| Formula | Space group | Method | Result |
|---|---|---|---|
| Al6Ga3ZrHf2 | Fmmm, No. 69 | HSE06 | cell volume (Z = 4) 829.6 Å³ |
| NbLiTe2 | P63/mmc, No. 194 | PBEsol | unit cell volume (Z = 2) 176.2 Å³ |
| AlPd2Ta | P63/mmc, No. 194 | r2SCAN | unit-cell volume 128.1 Å³; number of formula units Z 2; volume per atom 16.02 Å³ |
| Al4NiRh2Ir | Pmm2, No. 25 | PBEsol | volume of the unit cell 103.5 Å³; number of formula units Z 1 |
| WNbS4 | C2/m, No. 12 | LDA | unit cell volume 206.2 Å³; number of atoms in the cell 12 |
| Zn14Ni9Y6 | Fm-3m, No. 225 | r2SCAN | cell volume 1795 Å³; number of formula units Z 4 |
| C12H14Cl2P2O8 | P-1, No. 2 | LDA | volume of the conventional unit cell 380.0 Å³; number of formula units Z 1 |
| Mg2Er | P63/mmc | PET-OMat-S (machine-learned potential) | unit cell volume (Z = 4) 304.3 Å³ |
| In8SeS3 | Cm, No. 8 | PET-MAD-S 1.6 (machine-learned potential) | volume of the unit cell 608.0 Å³; number of formula units Z 2; volume per atom 25.33 Å³ |
| hematite (iron sesquioxide) | - | r2SCAN | cell volume V (hexagonal axes, 30 atoms) 298.8 Å³; volume per atom 9.960 Å³ |
| ZnCu | I41/amd, No. 141 | r2SCAN | unit cell volume (8 atoms) 99.68 Å³; volume per atom 12.46 Å³ |
| PdRbCsH2 | Cmcm, No. 63 | N12 | unit-cell volume (Z = 4) 510.5 Å³ |
| AlGaMgS4 | R3m | SevenNet-l3i5+D3(BJ) (machine-learned potential) | unit-cell volume (hexagonal axes, 21 atoms) 419.5 Å³ |
| SnGaK | P63/mmc, No. 194 | r²SCAN+D3(BJ) | unit-cell volume 191.9 Å³; number of formula units Z 2 |
| cubic cesium hexabromohafnate | - | r²SCAN+rVV10+SOC | unit cell volume 1246 Å³; number of formula units Z 4; volume per atom 34.61 Å³ |
| Ni4Pt3IrSi8 | Pm, No. 6 | SevenNet-0 (machine-learned potential) | unit cell volume (Z = 1) 221.5 Å³; volume per atom 13.84 Å³ |